Within r2SCAN+rVV10, Sc$_{2}$SeS$_{2}$ [Fddd] is found to have a unit cell volume (Z = 16) of 1761 Å³. Within HSE, Au$_{2}$HgSnSeTe$_{3}$ [Cm] is found to have a unit cell volume of 508.5 Å³ and a number of formula units Z of 2. Within r2SCAN+rVV10, PtBr4 [I41/a] is found to have a unit cell volume of 1137 Å³ and a number of formula units Z of 8. Within PBE+D3(BJ), NbWSe4 [C2/m] is found to have a unit cell volume (24 atoms) of 490.1 Å³. alpha-diplatinum silicide was studied in vdW-DF2, where its unit cell volume (6 atoms) equals 103.3 Å³. Mg$_{4}$NiPdGe$_{2}$ [P$\bar{6}$m2] was studied in PET-OMat-S (machine-learned potential), where its unit cell volume equals 139.6 Å³ and its number of atoms in the cell equals 8. YThN2 [R-3m] was studied in r²SCAN, where its unit cell volume (hexagonal axes, Z = 3) equals 192.4 Å³. Within r2SCAN+rVV10, BaZnIn$_{3}$ [I4mm] is found to have a unit cell volume of 268.7 Å³, a number of formula units Z of 2 and a volume per atom of 26.87 Å³. SrZrO3 [Amm2] was studied in rigid-ion Morse (force field) (remark: doubtful), where its unit cell volume (10 atoms) equals 143.8 Å³. Within r²SCAN, LiBe$_{2}$BS$_{4}$ [Pmn2$_{1}$] is found to have a unit cell volume (Z = 2) of 234.7 Å³ and a volume per atom of 14.67 Å³. Within PET-OMat-S (machine-learned potential), CoIrGe$_{2}$ [Pmn2$_{1}$] is found to have a unit cell volume (8 atoms) of 118.8 Å³. Within r²SCAN, Rb$_{4}$Pa$_{3}$Si$_{4}$O$_{17}$ [C2/m] is found to have a unit cell volume (Z = 2) of 989.5 Å³.